Computed values

Q: What does DFT (PBEsol) give for BaSrLa2F10 (C2)?
A: The mean atomic volume is 15.5 A^3/atom.

Q: What does r2SCAN+rVV10 shifted to the HSE06 gap give for Hg2ZnF8 (P-1)?
A: The calculated onset–gap separation (E$_{onset}$ − E$_{gap}$) is 0.22 eV, the direct absorption edge (α = 10 μm⁻¹) is 1.92 eV and the photovoltaic efficiency limit of a 0.5 μm film from direct optical transitions is 22.9 %.